First-principles data

crystal	symmetry	system	method	remark	result
ThBaBr6	Pmma	native Br interstitial	r2SCAN+rVV10 with HSE06 band edges	-	unpaired electrons (charge +1) 0.00; unpaired electrons (charge 0) 1; unpaired electrons (charge -1) 0.00
CdK6Te4	P63mc	-	r2SCAN meta-GGA	-	density 3.19 g/cm³; energy above competing phases -24 meV/atom; cohesive energy 2.56 eV/atom
double perovskite OsPr2LiO6	-	-	r2SCAN meta-GGA	-	electrons per atom (filled shells, Pr 5d) 1.2; band centre from the valence band top (filled shells, Pr 5d) -4.06 eV; electrons per atom (filled shells, Os 5d) 5.3; band centre from the valence band top (filled shells, Os 5d) -4.50 eV; electrons per atom (filled shells, O 2p) 4.9; band centre from the valence band top (filled shells, O 2p) -3.54 eV
Cr5WV4	P4/mmm	-	r2SCAN meta-GGA	-	net magnetic moment 0.00 μB/atom
Cu2Ni3Sc	P6/mmm	-	r2SCAN meta-GGA	-	plasma frequency 4.16 eV; rms Fermi velocity 3.43 ×10⁵ m/s; resistivity times mean free path 10.4 ×10⁻¹⁶ Ω m²; lowest plasma frequency 3.83 eV; highest plasma frequency 4.75 eV; resistivity times mean free path along best axis 8.77 ×10⁻¹⁶ Ω m²
Au2TeS	Cm	-	HSE06 + SOC	-	undoped conductivity over relaxation time (best conducting, 300 K) 7.7 ×10¹⁸ per Ω m s; undoped conductivity over relaxation time (best conducting, 600 K) 13 ×10¹⁸ per Ω m s; undoped conductivity over relaxation time (best conducting, 900 K) 21 ×10¹⁸ per Ω m s; undoped conductivity over relaxation time (second, 300 K) 6.5 ×10¹⁸ per Ω m s; undoped conductivity over relaxation time (second, 600 K) 12 ×10¹⁸ per Ω m s; undoped conductivity over relaxation time (second, 900 K) 19 ×10¹⁸ per Ω m s
Y2CaO4	Cmcm	at a temperature of 300 K	r2SCAN meta-GGA	-	frequency below which heat is carried (50%) 89 cm-1; frequency below which heat is carried (90%) 243 cm-1
AlGaZnTe4	I-4	-	r2SCAN and r2SCAN+rVV10	signs depend on the cell's orientation	ions' part of the Pockels coefficient (r63) -0.19 pm/V; ions' part of the Pockels coefficient (r41) -0.12 pm/V; ions' part of the Pockels coefficient (r51) 0.05 pm/V; ions' part of the Pockels coefficient (r13) -0.01 pm/V